DFT results

Within MS2, Ba3Fe2O6 [I4/mmm] (remark: other calculations of this phase find no net moment) is found to have a net magnetic moment of 2.16 μB/formula unit.

Within r²SCAN, Ni₂Fe [No. 65] is found to have a net magnetic moment of 4.42 μB/formula unit.

Within r²SCAN, AlNi₂Li [No. 139] is found to have a net magnetic moment of 0.00 μB/formula unit.

Within r²SCAN, PdSmCd [No. 189] (remark: other calculations of this phase find no net moment) is found to have a net magnetic moment of 5.95 μB/formula unit.